First-principles data

Task: estimate the r2SCAN meta-GGA result for Rb5SiO4(OH) (No. 12).
Answer: bulk over shear modulus 2.32, longitudinal sound speed 3.66 km/s, transverse sound speed 1.91 km/s, mean sound speed 2.14 km/s, Debye temperature 239 K and minimum lattice thermal conductivity 0.58 W/(m K)

Task: estimate the r2SCAN meta-GGA result for VCoRhGe (No. 119) (remark: metallic, and in good metals electrons carry most of the heat).
Answer: bulk over shear modulus 2.99, longitudinal sound speed 5.77 km/s, transverse sound speed 2.77 km/s, mean sound speed 3.12 km/s, Debye temperature 398 K and minimum lattice thermal conductivity 1.2 W/(m K)